YAgAl (#189)
functional: r2SCAN+SOC
DOS near EF (about ±0.2 eV): 0.568 states/eV per atom

ZrW2SSe5 (#8)
functional: r2SCAN+rVV10
remark: doubtful
DOS near EF (about ±0.2 eV): 0.242 states/eV per atom

V3Ru5(1 0 0) slab (#55), slab thickness = 10.4 Å
functional: GGA-PBEsol
DOS near EF (about ±0.2 eV): 0.774 states/eV per atom

HfTi2W2N5 (#160)
functional: r2SCAN+SOC
DOS near EF (about ±0.2 eV): 0.467 states/eV per atom